Computed values

MnGa (Cmcm) | PET-OMat-S (machine-learned potential) | min. optical phonon freq. at Γ (imag. as negative): 50.36 cm^-1
Al3 Cu1 Ni2 (#65) | HISS | min. optical phonon freq. at Γ (imag. as negative): 85.29 cm^-1
Cd2 Se1 Te2 Zn1 (#119), at the lattice parameters of Hg2ZnSeTe2 | DFT-LDA | min. optical phonon freq. at Γ (imag. as negative): 41.08 cm^-1
Cu1 Ir2 Zn3 (#65) | GGA-PBEsol | min. optical phonon freq. at Γ (imag. as negative): 55.04 cm^-1
LuIn2GaN4 (P3m1) | PET-MAD-S 1.6 (machine-learned potential) | min. optical phonon freq. at Γ (imag. as negative): 58.05 cm^-1 | lattice thermal conductivity (κ_xx + κ_yy + κ_zz)/3 at room temperature: 34.23 W/m·K | in-plane (⊥ c) lattice thermal conductivity at room temperature: 39.93 W/m·K | c-axis lattice thermal conductivity at room temperature: 22.83 W/m·K | mean phonon thermal conductivity κ_ph at room temperature, excluding phonon-isotope scattering: 34.61 W/m·K
alpha′-Ag3In (Pm-3m), +1% uniaxial strain along [111], other dimensions held | BEEF-vdW | min. optical phonon freq. at Γ (imag. as negative): 80.68 cm^-1
Cd2 S1 Se3 Zn2 (#38) | r²SCAN | min. optical phonon freq. at Γ (imag. as negative): 38.41 cm^-1
SrLa2TiO6 (C2/m) | GGA-PBEsol | min. optical phonon freq. at Γ (imag. as negative): -52.73 cm^-1
Hf1 Lu2 Mg1 O6 (#148) | PET-OMAD-S (machine-learned potential) | min. optical phonon freq. at Γ (imag. as negative): 105.3 cm^-1
Ta2NbAsSb2 (Amm2) | r²SCAN | min. optical phonon freq. at Γ (imag. as negative): 96.40 cm^-1
Ag1 Pd2 Zn1 (#225) | DFT-LDA | min. optical phonon freq. at Γ (imag. as negative): 149.8 cm^-1
molybdenum(VI) sulfide (MoS3) (#74), biaxially strained by +2% in the (001) plane | HSE | min. optical phonon freq. at Γ (imag. as negative): -255.6 cm^-1
Bi1 O6 P1 Sr1 (#149) | MACE-MPA-0 (machine-learned potential) | min. optical phonon freq. at Γ (imag. as negative): 103.6 cm^-1
Cd2 S5 Se1 Zn4 (#1), +2% [001] uniaxial strain | r²SCAN | min. optical phonon freq. at Γ (imag. as negative): 51.66 cm^-1 | average electronic part of the relative permittivity: 5.652 | direction-averaged n(0): 2.377
I4 Na1 Rb2 Tl1 (#10) | r²SCAN | min. optical phonon freq. at Γ (imag. as negative): 24.48 cm^-1
Co2 Fe1 Pb1 (#225) | DFT-LDA | min. optical phonon freq. at Γ (imag. as negative): 148.2 cm^-1
Ag1 Pt4 (#87), at the lattice parameters of Pt4Cu | GGA-PBEsol | min. optical phonon freq. at Γ (imag. as negative): 123.9 cm^-1
Cr1 Ge1 Te3 (#148) | rVV10 | min. optical phonon freq. at Γ (imag. as negative): 58.08 cm^-1
Ag1 Ir1 S2 (#166) | GGA-PBEsol | min. optical phonon freq. at Γ (imag. as negative): -25.26 cm^-1
Al1 Ge1 Mo6 (#200) | r²SCAN | min. optical phonon freq. at Γ (imag. as negative): 145.1 cm^-1
In1 O2 Sn1 (#166) | GGA-PBEsol | min. optical phonon freq. at Γ (imag. as negative): 46.24 cm^-1
In2SnS (I-42d), +2.25% uniaxial strain along [110], other dimensions held | r²SCAN | min. optical phonon freq. at Γ (imag. as negative): 43.93 cm^-1
Al6 La2 Pt1 Si4 (#166) | PET-OMat-S (machine-learned potential) | min. optical phonon freq. at Γ (imag. as negative): 51.98 cm^-1
Ga2 Ge1 O4 (#40) | GGA-PBEsol | min. optical phonon freq. at Γ (imag. as negative): 34.88 cm^-1 | average electronic part of the relative permittivity: 3.919 | direction-averaged n(0): 1.980